DFT results

Zn<sub>3</sub>BeTe<sub>4</sub> [I-42m, No. 121]; TM (remark: doubtful: it includes the strain energy of another functional's geometry); heat of formation -0.3 eV per atom
Cu<sub>4</sub>Pt<sub>2</sub>Ni [P1, No. 1]; r2SCAN meta-GGA; heat of formation -0.1 eV per atom
Zr<sub>2</sub>CuN<sub>3</sub> [P2/c, No. 13]; r2SCAN meta-GGA; heat of formation -1.3 eV per atom
AuBiO<sub>2</sub> [P2<sub>1</sub>/m, No. 11]; HSE06 hybrid DFT; heat of formation -0.7 eV per atom
ThGdAs<sub>2</sub> [R-3m, No. 166]; r2SCAN meta-GGA; heat of formation -1.7 eV per atom
L12 PdCu3 [Pm-3m]; r2SCANh; heat of formation -0.1 eV per atom
Al<sub>2</sub>IrTa<sub>3</sub>C [Fd-3m, No. 227]; r2SCAN meta-GGA; heat of formation -0.8 eV per atom
Fe<sub>7</sub>Cr [Fm-3m, No. 225]; r2SCAN meta-GGA; heat of formation 0.2 eV per atom